crystal & space group & functional & remark & result \\
\hline
amorphous Fe59B28Mo13 & - & DFT (r2SCAN) & a learned potential made the glass & density ρ 7.623 g/cm3; average coordination number 11.8; mean bond length 2.462 Å; ΔE$_{form}$ 0.034 eV/atom \\
Zr$_{2}$Te$_{5}$ & P2$_{1}$/m & r2SCAN+rVV10 & - & density ρ 6.30 g/cm3; energy relative to the most stable decomposition products 9 meV atom⁻¹; cohesion energy 4.42 eV/atom; electronic density of states at the Fermi level N(E$_{F}$) 0.04 per eV per atom \\